DFT results

* MgPtSc in Cmcm, #63, -4.5% biaxial strain in the (001) plane, other dimensions held: MN12-SX average DOS within approximately ±0.2 eV of the Fermi level 0.442 states/eV per atom
* NiAgCu2 in R3m, (11-20) surface, 3.9 Å film: HISS average DOS within approximately ±0.2 eV of the Fermi level 0.237 states/eV per atom, spin polarisation near the Fermi level -3.57 %, maximum atom-resolved spin moment 0.995 Bohr magnetons
* Co$_2$Ta in Cmmm, #65: r²SCAN average DOS within approximately ±0.2 eV of the Fermi level 0.507 states/eV per atom
* NZr$_2$ in P4$_2$/mnm, #136, on the lattice of Ti2N: LDA (VWN) average DOS within approximately ±0.2 eV of the Fermi level 0.524 states/eV per atom
* PtSe$_4$Ti in P-3m1, #164: HSE06+D3(BJ) average DOS within approximately ±0.2 eV of the Fermi level 0.155 states/eV per atom
* TaAsTe in P4/nmm: rMS-RPBEl average DOS within approximately ±0.2 eV of the Fermi level 0.619 states/eV per atom
* Al$_5$RuTi in P4/mmm, #123, -3% biaxial strain in the (001) plane: LAK average DOS within approximately ±0.2 eV of the Fermi level 0.332 states/eV per atom
* La$_2$Ni$_3$ in Cmce, #64: MS2 average DOS within approximately ±0.2 eV of the Fermi level 0.812 states/eV per atom
* Ge$_2$Mg$_3$PtZn$_3$ in P-62m, #189: LDA (VWN) average DOS within approximately ±0.2 eV of the Fermi level 0.290 states/eV per atom
* orthorhombic nickel germanide, +2% biaxial strain in the (001) plane, other dimensions held: LDA average DOS within approximately ±0.2 eV of the Fermi level 0.307 states/eV per atom
* Nb2TaMo in Fm-3m, on the lattice of Nb2WMo: GGA-PBEsol average DOS within approximately ±0.2 eV of the Fermi level 1.006 states/eV per atom, mean Fermi speed 6.285 10⁵ m/s
* V2CoC in R3m: PBEsol+SOC average DOS within approximately ±0.2 eV of the Fermi level 0.884 states/eV per atom, maximum atom-resolved spin moment 0.635 Bohr magnetons, largest orbital moment magnitude on any atom 0.043 Bohr magnetons